CsScO<sub>2</sub> (C2/c) was studied in r2SCAN, where its unit cell volume (16 atoms) equals 485.9 Å³.
Within PET-OMAD-S (machine-learned potential), cubic perovskite CsHgF3 (Pm-3m) is found to have a unit cell volume (5 atoms) of 95.33 Å³.
Within LDA, InSbGeTe4 (R3m) is found to have a unit cell volume (hexagonal axes) of 598.6 Å³ and a number of formula units Z of 3.
Within r2SCAN, Ti<sub>3</sub>SiN<sub>2</sub> (P6<sub>3</sub>/mmc) is found to have a unit cell volume (Z = 2) of 135.7 Å³.
Tl<sub>2</sub>HgPuCl<sub>6</sub> (R3) was studied in r2SCAN+rVV10, where its unit cell volume (hexagonal axes, 30 atoms) equals 1044 Å³.
RhCd<sub>2</sub> (P4/mmm) was studied in r2SCAN+rVV10, where its unit cell volume equals 61.14 Å³ and its number of atoms in the cell equals 3.
Within r2SCAN, SrRh<sub>5</sub>Si<sub>3</sub> (Cmcm) is found to have a unit cell volume (Z = 4) of 596.9 Å³ and a volume per atom of 16.58 Å³.
Ba<sub>5</sub>Te<sub>4</sub>S (Immm) was studied in r2SCAN+rVV10, where its unit cell volume equals 820.0 Å³, its number of formula units Z equals 2 and its volume per atom equals 41.00 Å³.
Within r2SCAN, Ca<sub>3</sub>AcCu<sub>3</sub>Si<sub>3</sub> (P2<sub>1</sub>/m) is found to have a unit cell volume of 454.6 Å³ and a number of atoms in the cell of 20.
FeIrO4 (P2/c) was studied in r2SCAN, where its unit cell volume equals 123.0 Å³ and its number of atoms in the cell equals 12.
In<sub>3</sub>Te<sub>4</sub> (R-3m) was studied in r2SCAN+rVV10, where its unit cell volume (hexagonal axes) equals 653.1 Å³ and its number of atoms in the cell equals 21.
Hf<sub>2</sub>Y (R-3m) was studied in PBEsol, where its unit cell volume (hexagonal axes) equals 216.4 Å³, its number of atoms in the cell equals 9 and its volume per atom equals 24.04 Å³.
Ca4SmO(BO3)3 (Cm) was studied in PBE, where its unit cell volume (36 atoms) equals 465.1 Å³.
Within r2SCAN, DyTl3 (Pm-3m) is found to have a unit cell volume (Z = 1) of 105.0 Å³.
Within r2SCAN, sodium hydride (Fm-3m) is found to have a unit cell volume (8 atoms) of 110.2 Å³ and a volume per atom of 13.77 Å³.
Ag<sub>2</sub>Hg<sub>2</sub>P<sub>2</sub>Se<sub>7</sub>S (P1) was studied in LDA, where its unit cell volume equals 322.6 Å³ and its number of atoms in the cell equals 14.
In<sub>2</sub>ScAg<sub>3</sub> (P4/mmm) was studied in r2SCAN, where its unit cell volume (6 atoms) equals 122.0 Å³ and its volume per atom equals 20.33 Å³.
Within r2SCAN+U, RbNaUCl<sub>6</sub> (P-31c) is found to have a unit cell volume of 620.6 Å³, a number of atoms in the cell of 18 and a volume per atom of 34.48 Å³.
Within OFR2, AlB2-type erbium disilicide is found to have a unit cell volume of 54.93 Å³ and a number of atoms in the cell of 3.
CaCu<sub>2</sub>O<sub>3</sub> (Pmmn) was studied in BEEF-vdW, where its unit cell volume (12 atoms) equals 156.2 Å³.
BST50 (P4mm) was studied in MACE-MPA-0 (machine-learned potential), where its unit cell volume equals 128.4 Å³ and its number of atoms in the cell equals 10.
Within r2SCAN+rVV10, Pt<sub>2</sub>NiPdS<sub>8</sub> (P-1) is found to have a unit cell volume (Z = 1) of 213.0 Å³ and a volume per atom of 17.75 Å³.
Rb4I3BrF4 (Amm2) was studied in PBEsol, where its unit cell volume equals 691.3 Å³ and its number of formula units Z equals 2.
Y<sub>6</sub>SnSiC<sub>2</sub> (Fm-3m) was studied in HSE06, where its unit cell volume equals 903.5 Å³ and its number of formula units Z equals 4.